First-principles data

## C₂H₆O₂ (#19)
r2SCAN+rVV10 results
vibrational entropy (50 K): 11 J/(mol K)
vibrational entropy (100 K): 32 J/(mol K)
vibrational entropy (200 K): 68 J/(mol K)
vibrational entropy (298 K): 96 J/(mol K)
vibrational entropy (600 K): 174 J/(mol K)
vibrational entropy (1000 K): 257 J/(mol K)

## AuScSnS₃ (#63)
DFT-r2SCAN results
vibrational entropy (50 K): 35.4 J/(mol K)
vibrational entropy (100 K): 83.4 J/(mol K)
vibrational entropy (200 K): 160.2 J/(mol K)
vibrational entropy (298 K): 213.6 J/(mol K)
vibrational entropy (600 K): 313.8 J/(mol K)
vibrational entropy (1000 K): 389.4 J/(mol K)

## YbRu₂P₂ (#139)
DFT-r2SCAN results
vibrational entropy (50 K): 12.0 J/(mol K)
vibrational entropy (100 K): 41.5 J/(mol K)
vibrational entropy (200 K): 97.0 J/(mol K)
vibrational entropy (298 K): 139.0 J/(mol K)
vibrational entropy (600 K): 221.0 J/(mol K)
vibrational entropy (1000 K): 283.5 J/(mol K)

## ThSe2 (Pnma)
r2SCAN+rVV10 results
vibrational entropy (50 K): 17.7 J/(mol K)
vibrational entropy (100 K): 48.6 J/(mol K)
vibrational entropy (200 K): 93.0 J/(mol K)
vibrational entropy (298 K): 121.2 J/(mol K)
vibrational entropy (600 K): 172.8 J/(mol K)
vibrational entropy (1000 K): 210.6 J/(mol K)

## Pd(AsF₆)₂ (#2)
r2SCAN+rVV10 results
vibrational entropy (50 K): 36 J/(mol K)
vibrational entropy (100 K): 102 J/(mol K)
vibrational entropy (200 K): 228 J/(mol K)
vibrational entropy (298 K): 333 J/(mol K)
vibrational entropy (600 K): 558 J/(mol K)
vibrational entropy (1000 K): 741 J/(mol K)

## AgScP₂Se₆ (#163)
r2SCAN+rVV10 results
vibrational entropy (50 K): 67 J/(mol K)
vibrational entropy (100 K): 154 J/(mol K)
vibrational entropy (200 K): 281 J/(mol K)
vibrational entropy (298 K): 369 J/(mol K)
vibrational entropy (600 K): 534 J/(mol K)
vibrational entropy (1000 K): 660 J/(mol K)

## PbSe (#8)
r2SCAN+rVV10 results
vibrational entropy (50 K): 23.8 J/(mol K)
vibrational entropy (100 K): 49.4 J/(mol K)
vibrational entropy (200 K): 81.0 J/(mol K)
vibrational entropy (298 K): 100.2 J/(mol K)
vibrational entropy (600 K): 134.8 J/(mol K)
vibrational entropy (1000 K): 160.2 J/(mol K)
experiment: PbSe (clausthalite, Fm-3m): standard entropy = 102.5 J/(mol K) (298.15 K)

## C6H8MnN10O2 (Aea2)
r2SCAN+rVV10 results
vibrational entropy (50 K): 30 J/(mol K)
vibrational entropy (100 K): 94 J/(mol K)
vibrational entropy (200 K): 213 J/(mol K)
vibrational entropy (298 K): 313 J/(mol K)
vibrational entropy (600 K): 564 J/(mol K)
vibrational entropy (1000 K): 818 J/(mol K)

## NiAs-type IrSn
DFT-r2SCAN results
vibrational entropy (50 K): 11.0 J/(mol K)
vibrational entropy (100 K): 31.2 J/(mol K)
vibrational entropy (200 K): 60.6 J/(mol K)
vibrational entropy (298 K): 79.4 J/(mol K)
vibrational entropy (600 K): 113.8 J/(mol K)
vibrational entropy (1000 K): 139.0 J/(mol K)

## CsCrO₃Cl (#62)
DFT-r2SCAN results
vibrational entropy (50 K): 40.2 J/(mol K)
vibrational entropy (100 K): 86.4 J/(mol K)
vibrational entropy (200 K): 150.6 J/(mol K)
vibrational entropy (298 K): 195.6 J/(mol K)
vibrational entropy (600 K): 285.6 J/(mol K)
vibrational entropy (1000 K): 357.6 J/(mol K)

## InO (I4/mmm)
DFT-r2SCAN results
vibrational entropy (50 K): 5.0 J/(mol K)
vibrational entropy (100 K): 15.2 J/(mol K)
vibrational entropy (200 K): 34.6 J/(mol K)
vibrational entropy (298 K): 50.0 J/(mol K)
vibrational entropy (600 K): 81.6 J/(mol K)
vibrational entropy (1000 K): 106.4 J/(mol K)

## LiMn₄O₈ (#19)
r2SCAN+U results
vibrational entropy (50 K): 6 J/(mol K)
vibrational entropy (100 K): 29 J/(mol K)
vibrational entropy (200 K): 101 J/(mol K)
vibrational entropy (298 K): 179 J/(mol K)
vibrational entropy (600 K): 367 J/(mol K)
vibrational entropy (1000 K): 523 J/(mol K)

## WOI₃ (#136)
r2SCAN+U+rVV10 results
vibrational entropy (50 K): 37.5 J/(mol K)
vibrational entropy (100 K): 86.0 J/(mol K)
vibrational entropy (200 K): 153.0 J/(mol K)
vibrational entropy (298 K): 197.0 J/(mol K)
vibrational entropy (600 K): 280.0 J/(mol K)
vibrational entropy (1000 K): 343.0 J/(mol K)

## rhombohedral NaNbO₃ (#161)
DFT-r2SCAN results
vibrational entropy (50 K): 5.0 J/(mol K)
vibrational entropy (100 K): 23.5 J/(mol K)
vibrational entropy (200 K): 67.0 J/(mol K)
vibrational entropy (298 K): 102.5 J/(mol K)
vibrational entropy (600 K): 178.5 J/(mol K)
vibrational entropy (1000 K): 239.5 J/(mol K)
experiment: NaNbO3 (rhombic, Pbcm): standard entropy = 117 J/(mol K) (298 K)

## CaNbF₆ (#2)
DFT-r2SCAN results
vibrational entropy (50 K): 33.6 J/(mol K)
vibrational entropy (100 K): 86.4 J/(mol K)
vibrational entropy (200 K): 176.0 J/(mol K)
vibrational entropy (298 K): 240.8 J/(mol K)
vibrational entropy (600 K): 369.6 J/(mol K)
vibrational entropy (1000 K): 468.8 J/(mol K)

## CaNb₂O₄ (#57)
DFT-r2SCAN results
vibrational entropy (50 K): 2.8 J/(mol K)
vibrational entropy (100 K): 17.5 J/(mol K)
vibrational entropy (200 K): 63.7 J/(mol K)
vibrational entropy (298 K): 109.2 J/(mol K)
vibrational entropy (600 K): 213.5 J/(mol K)
vibrational entropy (1000 K): 298.2 J/(mol K)